Task: estimate the r²SCAN result for intermetallic Hf3PtAu2Zn3 (P-62m).
Answer: unscreened plasma energy of free electrons 3.45 eV, least unscreened plasma energy over polarisations 1.87 eV, lowest plasmon 14.18 eV, sunlight absorbed by an opaque piece 45 %, daylight through a 10 nm film 19 % and width of hyperbolic range 0.00 eV

Task: estimate the r²SCAN result for intermetallic CaAu6Zn3 (P1).
Answer: unscreened plasma energy of free electrons 4.63 eV, least unscreened plasma energy over polarisations 4.48 eV, plasmonic quality −ε1/ε2 at 633 nm 1.5, sunlight absorbed by an opaque piece 25 %, daylight through a 10 nm film 39 % and width of hyperbolic range 0.00 eV